Al2YLa in P4/mmm was studied in r²SCAN, where its unit cell volume (4 atoms) equals 102.0 Å³. CuLaSi in P63/mmc was studied in GGA-PBE, where its cell volume equals 129.4 Å³ and its number of formula units Z equals 2. Within PBE+U, NbCr3RbO9 in Pmn21 is found to have a unit cell volume (28 atoms) of 364.8 Å³. CaF2-type Ga2Pt was studied in GGA-PBE, where its volume of the unit cell equals 217.1 Å³ and its number of formula units Z equals 4. Within r2SCAN+rVV10, Sr3Mg2Cu2Sb4 in P-3m1 is found to have a conventional cell volume (11 atoms) of 302.2 Å³ and a volume per atom of 27.47 Å³. table salt was studied in optB86b-vdW, where its unit cell volume (8 atoms) equals 177.0 Å³. hexagonal hafnium diboride was studied in AM05, where its volume of the conventional unit cell (3 atoms) equals 29.08 Å³. Within GGA-PBE, Rh2RbAs2 in I4/mmm is found to have a conventional cell volume (10 atoms) of 232.0 Å³ and a volume per atom of 23.20 Å³. Within MACE-MPA-0 (machine-learned potential), Al5Co2 in C2/m is found to have a cell volume (Z = 2) of 184.2 Å³. Within PET-MAD-S 1.6 (machine-learned potential), NaKMg2BiSb in Aem2 is found to have a cell volume V of 1463 Å³, a number of formula units Z of 8 and a volume per atom of 30.49 Å³. MoTi in Pm-3m was studied in PET-MAD-S 1.6 (machine-learned potential), where its conventional cell volume equals 31.68 Å³ and its number of atoms in the cell equals 2. Ru4LaP12 in Im-3 was studied in vdW-DF-cx, where its unit-cell volume equals 523.3 Å³, its number of formula units Z equals 2 and its volume per atom equals 15.39 Å³.